Simulation summary

Calculations on a substitutional Nb impurity at the Hf site (NbHf) in HfSiNO glass (atomic ratio Hf:Si:N:O = 18.2:18.2:18.2:45.5) (site average) with HSE06 (remark: this method failed its lab check in oxides; a learned potential made the glass) yield an effective correlation energy U for charge state 0 of 0.94 eV.
With HSE06, we obtain for a substitutional Ga impurity at the Al site (GaAl) in AlNO glass (atomic ratio Al:N:O = 42.9:14.3:42.9) (site average) (remark: this method failed its lab check in oxides; a learned potential made the glass) an effective correlation energy U for charge state -1 of -1.69 eV.
With HSE06, we obtain for a substitutional Nb impurity at the Zr site (NbZr) in ZrAlO glass (atomic ratio Zr:Al:O = 18.2:18.2:63.6) (site average) (remark: this method failed its lab check; a learned potential made the glass) an effective correlation energy U for charge state 0 of 0.80 eV.
Calculations on O vacancy in amorphous ZrO2 (mean over sites) with HSE06 (remark: this method failed its lab check; a learned potential made the glass; only 5 of 12 sites gave a value) yield an effective correlation energy U for charge state -1 of 0.25 eV.
Calculations on O vacancy in amorphous InGaZnO4 (mean over sites) with HSE06 (remark: this method failed its lab check; a learned potential made the glass; only 4 of 12 sites gave a value) yield an effective correlation energy U for charge state +1 of -0.79 eV.
Calculations on interstitial Mg (Mg$_{i}$) in AlO glass (atomic ratio Al:O = 40:60) (site average) with HSE06 (remark: this method failed its lab check; a learned potential made the glass) yield an effective correlation energy U for charge state +1 of -0.63 eV.
With HSE06, we obtain for a substitutional S impurity at the O site (SO) in WO glass (atomic ratio W:O = 25:75) (site average) (remark: this method failed its lab check; a learned potential made the glass; only 2 of 6 sites gave a value) an effective correlation energy U for charge state 0 of 2.13 eV.